{"compound": "rhombohedral In4AlAs5", "space_group": "R3m, No. 160", "method": "PET-MAD-S 1.6 (machine-learned potential)", "cell volume (hexagonal axes) [Å³]": 817.7, "number of formula units Z": 3, "volume per atom [Å³]": 27.26}
{"compound": "trigonal Ti2Ni5Pd", "space_group": "P3m1, No. 156", "method": "r2SCAN", "cell volume [Å³]": 577.4, "number of atoms in the cell": 48}
{"compound": "tetragonal RbIn4IBr4", "space_group": "P4, No. 75", "method": "r2SCAN+rVV10", "cell volume (Z = 1) [Å³]": 327.6, "volume per atom [Å³]": 32.76}
{"compound": "orthorhombic V2Ir5Mn", "space_group": "Amm2, No. 38", "method": "PBEsol", "cell volume (16 atoms) [Å³]": 213.2}
{"compound": "tetragonal CsNaMgSe2", "space_group": "I-4m2, No. 119", "method": "PET-OMAD-S (machine-learned potential)", "cell volume [Å³]": 296.1, "number of formula units Z": 2}
{"compound": "hexagonal CsHgNO3Cl2", "space_group": "P63/mmc, No. 194", "method": "HSE06", "remark": "doubtful: it relaxed to a cell whose proportions differ from the given one's by over 8%", "cell volume (16 atoms) [Å³]": 380.9}
{"compound": "K3Np2PuS6", "space_group": "C2/m", "method": "r2SCAN+rVV10", "cell volume [Å³]": 645.4, "number of formula units Z": 2}
{"compound": "CoPt3Ni4Si8", "space_group": "Cm", "method": "SevenNet-0 (machine-learned potential)", "cell volume (32 atoms) [Å³]": 428.1}
{"compound": "BaSmPt4", "space_group": "F-43m", "method": "PBEsol", "cell volume [Å³]": 470.4, "number of atoms in the cell": 24}
{"compound": "CsNiCl3-type CsCdBr3", "method": "r2SCAN", "cell volume (Z = 2) [Å³]": 352.1}
{"compound": "monoclinic Ba2SrCo3O6", "space_group": "C2, No. 5", "method": "LDA", "cell volume (Z = 2) [Å³]": 351.8}
{"compound": "triclinic Li2Ca6YMg2Co4MnSi8O32", "space_group": "P1, No. 1", "method": "r2SCAN", "cell volume [Å³]": 664.7, "number of formula units Z": 1}
{"compound": "orthorhombic SrNiF4", "space_group": "Cmc21, No. 36", "method": "r2SCAN", "remark": "not the ground state", "cell volume (24 atoms) [Å³]": 320.8, "volume per atom [Å³]": 13.37}
{"compound": "tetragonal ZrGeO4", "space_group": "I41/amd, No. 141", "method": "r2SCAN", "cell volume (24 atoms) [Å³]": 283.5}
{"compound": "RuO2", "space_group": "P42/mnm", "method": "r2SCAN+rVV10", "cell volume (6 atoms) [Å³]": 62.46}
{"compound": "α-Na3PO4", "space_group": "P-421c", "method": "r2SCAN", "cell volume [Å³]": 781.4, "number of formula units Z": 8, "volume per atom [Å³]": 12.21}